DFT results

[PBEsol+DMFT] Co2Ni3Pd2 [Imm2]: largest local d moment surviving at long times in the paramagnet = 1.666 μ_B, max. instantaneous d moment = 1.898 μ_B
[PBEsol+DMFT] Co7Ti5 [P-3m1], (10-10) facet, film thickness 4.1 Å: largest local d moment surviving at long times in the paramagnet = 0.366 μ_B, max. instantaneous d moment = 1.661 μ_B, mass enhancement m*/m = 1.498
[PBEsol+DMFT] gamma-silicon nitride [Fd-3m], Rh_Si (4-fold site), with 4.17% rhodium: largest local d moment surviving at long times in the paramagnet = 0.640 μ_B, max. instantaneous d moment = 1.408 μ_B
[PBEsol+DMFT] FeMn3Si4Y2 [P-4m2]: largest local d moment surviving at long times in the paramagnet = 2.011 μ_B, max. instantaneous d moment = 2.594 μ_B
[PBEsol+DMFT] Cu3Au-type NiPt3: largest local d moment surviving at long times in the paramagnet = 0.501 μ_B, max. instantaneous d moment = 1.075 μ_B, mass enhancement m*/m = 1.773
[PBEsol+DMFT] PdPt3S8 [R-3m]: largest local d moment surviving at long times in the paramagnet = 0.000 μ_B, max. instantaneous d moment = 1.006 μ_B
[PBEsol+DMFT] L12 Ir3Ti [Pm-3m]: largest local d moment surviving at long times in the paramagnet = 0.037 μ_B, max. instantaneous d moment = 1.565 μ_B, mass enhancement m*/m = 1.015
[PBEsol+DMFT] Co3Ir3W2 [P-6m2], -0.75% equibiaxial strain in (11-20): largest local d moment surviving at long times in the paramagnet = 0.306 μ_B, max. instantaneous d moment = 1.486 μ_B, mass enhancement m*/m = 1.433
[PBEsol+DMFT] CoNi [Pm-3m]: largest local d moment surviving at long times in the paramagnet = 1.450 μ_B, max. instantaneous d moment = 1.794 μ_B, mass enhancement m*/m = 4.547
[PBEsol+DMFT] L12 Pd3V: largest local d moment surviving at long times in the paramagnet = 1.721 μ_B, max. instantaneous d moment = 2.438 μ_B, mass enhancement m*/m = 2.579
[PBEsol+DMFT] CuO3Y [Pm-3m], constrained to the LaCuO3 lattice: largest local d moment surviving at long times in the paramagnet = 0.100 μ_B, max. instantaneous d moment = 0.947 μ_B, mass enhancement m*/m = 1.306
[PBEsol+DMFT] AlNa2NiO4 [P2/m], 6 GPa (remark: not the ground state): largest local d moment surviving at long times in the paramagnet = 0.962 μ_B, max. instantaneous d moment = 1.366 μ_B
[PBEsol+DMFT] TiCoAl2 [Cmmm]: largest local d moment surviving at long times in the paramagnet = 0.329 μ_B, max. instantaneous d moment = 1.671 μ_B, mass enhancement m*/m = 1.407
[PBEsol+DMFT] As2BaCrNi [I-4m2], +3.6% equibiaxial strain in (100): largest local d moment surviving at long times in the paramagnet = 2.500 μ_B, max. instantaneous d moment = 3.119 μ_B
[PBEsol+DMFT] Ag2CuNiO4 [P2/m], (001) in-plane biaxial strain of +1%, no out-of-plane cell relaxation: largest local d moment surviving at long times in the paramagnet = 1.774 μ_B, max. instantaneous d moment = 1.834 μ_B
[PBEsol+DMFT] CoSiY [P4/nmm]: largest local d moment surviving at long times in the paramagnet = 0.232 μ_B, max. instantaneous d moment = 1.393 μ_B, mass enhancement m*/m = 1.201
[PBEsol+DMFT] CoIr4Ta3 [P4/mmm], constrained to the Ta3Ir4Al lattice: largest local d moment surviving at long times in the paramagnet = 1.447 μ_B, max. instantaneous d moment = 1.874 μ_B, mass enhancement m*/m = 2.158
[PBEsol+DMFT] Ba2TiNbO6 [Fm-3m], at 6 GPa: largest local d moment surviving at long times in the paramagnet = 0.141 μ_B, max. instantaneous d moment = 1.427 μ_B, mass enhancement m*/m = 1.230
[PBEsol+DMFT] titanium dioxide(B): largest local d moment surviving at long times in the paramagnet = 0.037 μ_B, max. instantaneous d moment = 1.175 μ_B
[PBEsol+DMFT] MgTaNi2 [P4/mmm]: largest local d moment surviving at long times in the paramagnet = 0.049 μ_B, max. instantaneous d moment = 1.015 μ_B, mass enhancement m*/m = 1.161
[PBEsol+DMFT] BaO8V3 [P21/m]: largest local d moment surviving at long times in the paramagnet = 0.886 μ_B, max. instantaneous d moment = 1.591 μ_B
[PBEsol+DMFT] CrMn2O6Zn [R3]: largest local d moment surviving at long times in the paramagnet = 3.751 μ_B, max. instantaneous d moment = 3.857 μ_B
[PBEsol+DMFT] Cr3Cu2S8Sb [R-3m]: largest local d moment surviving at long times in the paramagnet = 2.972 μ_B, max. instantaneous d moment = 3.227 μ_B
[PBEsol+DMFT] Co3NiPd4 [Pmm2]: largest local d moment surviving at long times in the paramagnet = 1.747 μ_B, max. instantaneous d moment = 1.940 μ_B